| crystal | space group | method | result |
|---|---|---|---|
| Al1 Cu1 Ni1 | Imma | rVV10 | cell volume 154.5 Å³; number of formula units Z 4 |
| As1 In3 P2 | P3m1 | GFN1-xTB (tight binding) | cell volume 162.2 Å³; number of formula units Z 1 |
| cubic lanthanum oxyfluoride | F-43m | PET-OMAD-S+D3(BJ) (machine-learned potential) | cell volume 189.5 Å³; number of formula units Z 4; volume per atom 15.79 Å³ |
| CuGaSTe | Amm2 | GGA-PBEsol | cell volume 724.0 Å³; number of atoms in the cell 32 |
| TaAg2In | F-43m | GGA-PBEsol | cell volume 287.5 Å³; number of formula units Z 4 |
| barium gallate (BaGa₂O₄) | I-4 | r2SCAN meta-GGA | cell volume 231.4 Å³; number of formula units Z 2; volume per atom 16.53 Å³ |
| AuGa2 | Ibam | GGA-PBEsol | cell volume 210.9 Å³; number of atoms in the cell 12; volume per atom 17.57 Å³ |
| Co3 Fe2 Mn1 | Cmmm | GGA-PBE | cell volume 140.4 Å³; number of atoms in the cell 12 |
| Ag1 S2 Y1 | P2₁2₁2₁ | r²SCAN+D3(BJ)-ATM+SOC | cell volume (16 atoms) 350.6 Å³; volume per atom 21.91 Å³ |
| Cd1 Mn1 Pt2 | P4/mmm | GGA-PBEsol | cell volume 61.38 Å³; number of atoms in the cell 4 |
| O6 Pb2 Sn1 Ti1 | P4/mmm | SevenNet-l3i5 (machine-learned potential) | cell volume 132.9 Å³; number of atoms in the cell 10; volume per atom 13.29 Å³ |
| Ba1 I4 O12 Pd1 | P1 | vdW-DF2 | cell volume (Z = 1) 329.4 Å³ |